With DFT-r2SCAN, we obtain for rhombohedral Mg$_2$CuAu$_4$In (space group R-3m) an interband ε2 (3 eV) of 5.8 and an interband ε2 (5 eV) of 3.6. Calculations on cubic Mn$_3$Ge (space group Pm-3n) with DFT-r2SCAN yield a density of 7.03 g/cm³, an energy above competing phases of 74 meV/atom, a cohesive energy of 3.47 eV/atom and a states at Fermi level of 0.58 per eV per atom. Calculations on a (100)-oriented surface of monoclinic Ba$_2$NdRuO$_6$ (space group C2/m) (terminated by O over 2 Ba, from the bulk band edges) with DFT-r2SCAN (remark: 4f levels left out) yield a surface ionization energy of 3.44 eV. Calculations on Na2SrV4O12 (space group P4/nbm) with DFT-r2SCAN yield a rms displacement at 298 K (O, c) of 0.117 Å and a rms displacement at 298 K (O, perpendicular to c) of 0.115 Å.